Calculated properties

Formula & Space group & System & measured & Method & Remark & Result \\
\hline
Ta3Zr2YC6 & C2/m & - & - & DFT (r2SCAN) & - & density 9.93 g/cm³; energy above competing phases 6 meV/atom; cohesive energy 7.87 eV/atom; states at Fermi level 0.24 per eV per atom \\
BaK2O2 & P-3m1 & - & - & DFT (LDA) & - & density 4.19 g/cm³; energy above competing phases 38 meV/atom \\
BaCoTe3 & Pbcm & - & - & DFT (r2SCAN) & - & density 5.40 g/cm³; energy above competing phases 202 meV/atom; cohesive energy 3.46 eV/atom \\
Nb3Te & Pm-3n & - & - & DFT (r2SCAN) & - & density 9.22 g/cm³; energy above competing phases 29 meV/atom; cohesive energy 5.62 eV/atom; states at Fermi level 0.51 per eV per atom \\
Zr14.2Hf12.8La7.6O65.4 glass & - & - & - & r2SCAN+rVV10 & a learned potential made the glass & density 7.02 g/cm³ \\
MnReV2 & Fm-3m & - & - & DFT (r2SCAN) & - & density 10.56 g/cm³; energy above competing phases 21 meV/atom; cohesive energy 5.34 eV/atom; states at Fermi level 0.53 per eV per atom \\
PtMgLa2O6 & P2_1/c & - & - & DFT (r2SCAN) & - & density 7.91 g/cm³; energy above competing phases -61 meV/atom; cohesive energy 5.97 eV/atom \\
Zr17.5Bi13.6Nb3.8O65 glass & - & - & - & r2SCAN+rVV10 & a learned potential made the glass & density 6.74 g/cm³ \\
InAg3F6 & R-3c & - & - & DFT (r2SCAN) & elastically unstable & density 5.83 g/cm³ \\
SrRbCsSi4 & R3 & - & - & DFT (r2SCAN) & - & density 3.02 g/cm³; energy above competing phases 28 meV/atom; cohesive energy 3.37 eV/atom \\
In31.6Zn10.5O57.9 glass & - & - & - & r2SCAN+rVV10 & a learned potential made the glass & density 6.611 g/cm³; Young's modulus 106.084 GPa; mean coordination of the cations 5.254; mean bond length 2.126 Å; formation energy -1.724 eV/atom \\
ordered Ga0.2In0.8N & Imm2 & - & - & DFT (r2SCAN) & - & density 6.776 g/cm³; mean distance to the nearest neighbour 2.077 Å; lattice constant a 3.453 Å; lattice constant b 17.36 Å; lattice constant c 4.897 Å; mean distance from the In site to its 4 nearest neighbours 2.157 Å \\
FeDyO3 & Pm-3m & - & FeDyO3 (perovskite, Pnma): density = 7.82 g/cm³ (from unit-cell volume) & r2SCAN+U & - & density 7.85 g/cm³; energy above competing phases 332 meV/atom \\
Fe2SBr2 & C2/m & - & - & r2SCAN+rVV10 & - & density 4.48 g/cm³; energy above competing phases 21 meV/atom; cohesive energy 3.79 eV/atom; states at Fermi level 0.29 per eV per atom \\
SnInFe14 & P4/mmm & - & - & DFT (r2SCAN) & - & density 8.08 g/cm³; energy above competing phases 138 meV/atom; cohesive energy 4.30 eV/atom; states at Fermi level 0.70 per eV per atom \\
Cr2LaAs3 & P6_3/mmc & - & - & r2SCAN+rVV10 & - & density 6.43 g/cm³; cohesive energy 4.29 eV/atom; states at Fermi level 0.121 per eV per atom \\
Ag7Sn & P-6m2 & - & - & r2SCAN+rVV10 & - & density 10.29 g/cm³; energy above competing phases 1 meV/atom; cohesive energy 3.21 eV/atom; states at Fermi level 0.25 per eV per atom \\
CuPdPtSc & Pmmm & - & - & DFT-PBEsol & - & density 11.57 g/cm³; mean distance to the nearest neighbour 2.713 Å; lattice constant a 3.694 Å; lattice constant b 3.974 Å; lattice constant c 4.010 Å; mean distance from the Pd site to its 12 nearest neighbours 2.754 Å \\
TaSr2P2 & Ibam & non-spin-polarized & - & DFT (r2SCAN) & - & density 5.35 g/cm³; cohesive energy 4.58 eV/atom; states at Fermi level 0.616 per eV per atom \\
PbS2 & P4_2/nmc & - & - & rVV10 & - & density 5.558 g/cm³; mean distance to the nearest neighbour 2.610 Å; lattice constant a 4.199 Å; lattice constant c 9.194 Å; mean distance from the Pb site to its 4 nearest neighbours 2.610 Å \\
Zr4BN3 & Pm-3m & - & - & DFT (r2SCAN) & - & density 6.87 g/cm³; energy above competing phases 21 meV/atom; cohesive energy 7.08 eV/atom; states at Fermi level 0.30 per eV per atom \\
MoZr3N6 & Pna2_1 & - & - & DFT (r2SCAN) & - & density 5.64 g/cm³; energy above competing phases 111 meV/atom; cohesive energy 6.43 eV/atom \\
Zn14.6Sn12.1Ga11.7In2O59.5 glass & - & - & - & r2SCAN+rVV10 & a learned potential made the glass & density 5.993 g/cm³; Young's modulus 115.605 GPa; mean coordination of the cations 4.960; mean bond length 2.003 Å; formation energy -1.775 eV/atom \\
GaSb3O6 & P-1 & - & - & DFT (r2SCAN) & - & density 5.30 g/cm³; energy above competing phases 12 meV/atom; cohesive energy 4.32 eV/atom \\
Hf25.7Ti4Si3.7O66.7 glass & - & - & - & r2SCAN+rVV10 & a learned potential made the glass & density 8.017 g/cm³; Young's modulus 136.799 GPa; mean coordination of the cations 6.045; mean bond length 2.053 Å; formation energy -3.584 eV/atom \\
Sc3P2S & Immm & - & - & DFT (r2SCAN) & - & density 3.44 g/cm³; energy above competing phases -7 meV/atom; cohesive energy 5.53 eV/atom; states at Fermi level 0.27 per eV per atom \\
Li5Ni4AlTi2O12 & C2 & - & - & DFT (r2SCAN) & - & density 4.72 g/cm³; energy above competing phases 30 meV/atom; cohesive energy 5.35 eV/atom \\
KNa2CaFe2P3O12 & C2/c & - & - & r2SCAN+U & - & density 3.27 g/cm³; energy above competing phases 42 meV/atom \\
Pd8GaGe2 & C2/m & - & - & DFT (r2SCAN) & - & density 10.69 g/cm³; energy above competing phases 29 meV/atom; cohesive energy 4.41 eV/atom; states at Fermi level 0.40 per eV per atom \\
Ta2Hf3Se9Te & P3m1 & - & - & r2SCAN+rVV10 & - & density 7.858 g/cm³; mean distance to the nearest neighbour 2.651 Å; lattice constant a 3.669 Å; lattice constant c 31.46 Å; mean distance from the Ta site to its 6 nearest neighbours 2.667 Å \\
InBiS2 & Cmcm & - & - & r2SCAN+rVV10 & - & density 6.38 g/cm³; energy above competing phases 182 meV/atom; cohesive energy 3.24 eV/atom; states at Fermi level 0.11 per eV per atom \\
RhSbSe & P213 & - & density = 8.56 g/cm³ (pyrite type, 298 K, ordered, X-ray density) & r2SCAN+D4 & - & density 8.46 g/cm³; energy above competing phases -133 meV/atom \\